First-principles data

Calculations on rubidium tetrafluoroaluminate (RbAlF4) [#123] with r2SCAN yield a unit cell volume of 83.88 Å³ and a number of formula units Z of 1.

With MEAM (force field), we obtain for Ni7Fe3Mn2 [#69] a unit cell volume of 550.5 Å³ and a number of formula units Z of 4.

With r2SCAN, we obtain for Ir3HfSc2 [#65] a unit cell volume (Z = 2) of 202.7 Å³ and a volume per atom of 16.89 Å³.

Calculations on h-scandium nitride with PET-OMat-S (machine-learned potential) yield a unit cell volume of 54.47 Å³ and a number of atoms in the cell of 4.